First-principles data

TiSi4C5 (I-4) by v2-sregTM (remark: doubtful) -> directional harmonic mean hole mass ⟨1/m_h*⟩⁻¹ 1.228 m0
Pd20AgAu3 (I4/mmm), +0.8% uniaxial strain parallel to [110] by DFT (r2SCAN) -> mean strain normal to the load axis -0.356 %
ordered Hf0.5Zr0.5O2 (Pc), H interstitial defect complexed with a missing O atom, ordered arrangement of the alloy atoms by hybrid DFT (HSE06) (remark: shallow levels aren't counted) -> maximum stable defect charge q 3 e, lowest charge at which the defect is stable -3 e
PbMn2I8 (C2/m) by r2SCAN+U+rVV10 -> closest Mn–I contact distance 2.66 Å, smallest iodine–iodine separation d_min 2.83 Å, closest Pb–I contact distance 3.19 Å
La2SnO5 (Pbam), n-type carriers by r2SCAN + SOC -> S (300 K, doping 1e+18 cm⁻³) -386 uV/K, S (300 K, doping 1e+19 cm⁻³) -197 uV/K, S (300 K, doping 1e+20 cm⁻³) -62 uV/K
Ti5Mn7 (P-3m1) by PBEsol+DMFT at 600 K with a fixed double counting -> relative DMFT spectral weight of the magnetic ions at the poorer gap edge (taken as 0 for no gap or a gap set by a wide band) 0.00 %
SrNi2Ge (P63/mmc) by r2SCAN, from the Fermi surface -> average plasma frequency ω_p 5.23 eV
LiMgBrCl2 (P2_1/m) by r2SCAN+rVV10 -> electron effective mass m_n* (density of states) 0.39 m0, effective conduction band density of states (300 K) 6e+18 cm^-3, splitting between the lowest and second-lowest conduction bands 0.82 eV, m_h 2.7 m0, hole DOS effective mass 6.2 m0, effective density of states for holes at room temperature 3.8e+20 cm^-3
full-Heusler Ba2AuSb by hybrid DFT (HSE06) -> calculated band gap E_g 0.99 eV
CaCePa2O8 (I-4m2) by DFT (r2SCAN) -> Ce 5d electron count per atom (filled states) 1.3, centre of gravity of the occupied Ce 5d states with respect to the top of the valence band -2.83 eV, Ce 4f electron count per atom (filled states) 0.9, centre of gravity of the occupied Ce 4f states with respect to the top of the valence band -1.21 eV, Pa 6d electron count per atom (filled states) 1.5, centre of gravity of the occupied Pa 6d states with respect to the top of the valence band -3.19 eV
PbTa3S6 (P6_3/mcm) by DFT (r2SCAN) -> daylight transmission at 10 nm thickness 49 %, hyperbolic bandwidth 0.15 eV, average interband ε₂ between 800 and 2500 nm 1.1
AgTaO3 (R-3c), missing Ag atom, at the chemical potentials of the host's decomposition phases by r2SCAN with HSE06 band edges (remark: further charges may be stable) -> defect formation energy of the -1 charge state for E_F at the valence band edge 1.63 eV
Rb2SiSb2 (Ibam), -0.5% biaxial strain in the (010) plane by hybrid DFT (HSE06) -> volume 39.3 Å3/atom
AgTiVO5 (C2/c), n-type carriers by r2SCAN + SOC -> S (900 K, doping 1e+18 cm⁻³) -713 uV/K, S (900 K, doping 1e+19 cm⁻³) -516 uV/K, S (900 K, doping 1e+20 cm⁻³) -321 uV/K, S (900 K, doping 1e+21 cm⁻³) -145 uV/K
HfS2 (R-3m) by HSE06 + SOC -> σ_aa/τ at zero doping and T = 900 K 0.00038 ×10¹⁸ per Ω m s, intrinsic electrical conductivity in the c direction divided by the relaxation time at 900 K 0.00029 ×10¹⁸ per Ω m s
BeP2 (C2/c), Cl dopant on a P site (site 1 of 5), 1 out of 48 by DFT (PBEsol) (remark: doubtful: the moment doesn't fit the electron count, so bands are partly filled on this k-mesh) -> cell spin magnetic moment 0.744 μ_B, largest on-site spin moment 0.106 μ_B
P63/mmc CuAlO2(10-10) on Fm-3m Xe(111) by r2SCAN+rVV10 -> ideal work of separation 0.192 J m-2, shortest distance across the interface 3.35 Å, dipole-induced potential shift at the interface 0.264 eV
Hf2RhZn (P4/mmm) by DFT (r2SCAN) -> N(E_F) with SOC 0.52 per eV per atom, atomization energy per atom with SOC 5.25 eV/atom
YMgZr2N (P4/mmm) by DFT (r2SCAN) -> unscreened intraband plasma energy 3.81 eV, minimum unscreened plasma energy over polarizations 3.74 eV, lowest plasmon energy 13.16 eV, opaque-surface solar absorptance α_sol 49 %, daylight transmission at 10 nm thickness 28 %, hyperbolic bandwidth 0.00 eV
As2OSe2 (P-1) by r2SCAN's bands fitted to HSE06's (with spin-orbit coupling) -> HSE06+SOC band gap of the bands used 1.58 eV
Li2O2 (P-62m), missing Li atom, on the 3g position, fractional coordinates 0.64, 0, 0.5 by r2SCAN with HSE06 band edges (remark: further charges may be stable) -> ZPL position for electron capture by a center of charge 0 2.37 eV, relaxation energy for electron capture in charge state 0 1.68 eV, avg. phonon energy (e⁻ capture at q = 0) 107 meV, Huang–Rhys factor (lower bound) for electron capture in the 0 charge state 15.8, classical nonradiative multiphonon (NMP) barrier for electron capture in charge state 0 0.07 eV
natrochalcite-type RbH3Cu2S2O10, keeping the KH3Cu2S2O10 lattice by DFT (r2SCAN) -> largest on-site spin moment 0.706 μ_B
InSiS3 (P-31m), temperature: 300, carriers: electrons, doping: 19 by DFT (r2SCAN) -> best-to-worst-axis S²σ ratio at room temperature from AMSET, at the electron concentration that maximizes the best-axis S²σ 1.1, peak dimensionless figure of merit for electron carriers at room temperature with an assumed phonon thermal conductivity κ_ph 0.13, electron DP constant 3.8 eV, electronic relative permittivity ε_el provided to AMSET 6.3
Mn3FeB4 (Pm) by DFT (r2SCAN) -> elastic stiffness C46 -5.9 GPa
Na3Y2ScSe6 (C2/m) by hybrid DFT (HSE06) -> calculated smallest direct gap 3.05 eV, calculated SOC-corrected band gap 2.34 eV, calculated E_g^dir (with SOC) 3.01 eV
BaZn(CO3)F2 (P63/m), S on F's site by r2SCAN with HSE06 band edges (remark: further charges may be stable) -> spectral width of the emission at room temperature (e⁻ capture, initial q = 0) 0.65 eV
Pb2SiO4 (I4/mmm) by MACE-MPA-0 (machine-learned potential) (remark: doubtful: the cell is unstable against strain in DFT) -> B_0 78 GPa
La2Ru2Zn15 (R-3m) by DFT (r2SCAN) -> real dielectric function ε_1(633 nm) -11, ε_2 at 633 nm 24
ordered Hf0.8Zr0.2Co (P4/mmm) by DFT (r2SCAN) -> E_f -0.39 eV/atom
CdB2GeO6 (R-3), In dopant on a B site, 1 out of 8 by PET-OMat-S (machine-learned potential) -> substitution energy 4.59 eV
Ca2PtGa (R3m) by r2SCAN+rVV10 -> D(E_F) 0.59 per eV per atom
Ag9GaS6 (P1), positive charge carriers (holes) by r2SCAN + SOC (remark: The undoped crystal's own electrons and holes change the coefficient by 10 μV/K or more up to 10¹⁹ per cm³ at 600 K and up to 10²⁰ at 900 K, and the second set's often at heavier doping and lower temperature too. Those values, of which some even have their sign reversed, hang on the gap, and on giving electrons and holes the same relaxation time. r2SCAN usually makes a gap too narrow. HSE06 gives these bands a gap of 0.89 eV) -> S (900 K, doping 1e+18 cm⁻³) -185 uV/K, S (900 K, doping 1e+19 cm⁻³) -104 uV/K, S (900 K, doping 1e+20 cm⁻³) 310 uV/K, S (900 K, doping 1e+21 cm⁻³) 173 uV/K